DFT results

With LDA, we obtain for GeSc$_{2}$Te$_{4}$ in R$\bar{3}$m a lowest optical phonon frequency at Γ (imaginary shown as negative) of 46.95 cm⁻¹.

Calculations on ZnFeSnO4 in Imma with r²SCAN+U yield an unsigned on-site spin magnetic moment (Fe, w/ SOC) of 3.47 μ_B.

With r²SCAN, we obtain for Ti$_{5}$Fe$_{3}$ in P4/mmm an imaginary part of the interband dielectric function at 3 eV of 26 and an imaginary part of the interband dielectric function at 5 eV of 11.

With r²SCAN, we obtain for Sc$_{2}$Pt$_{4}$AlSi$_{3}$ in P$\bar{4}$m2 a resistivity–mean free path product along the worst axis of 15.9 ×10⁻¹⁶ Ω m².